First-principles data

At the DFT-r2SCAN level, Mn$_3$Pt (#194) shows a unit-cell volume (8 atoms) of 93.16 Å³.
At the revPBE level, Fe2(SeO3)3 (P63/m) shows a unit cell volume of 458.4 Å³ and a number of formula units Z of 2.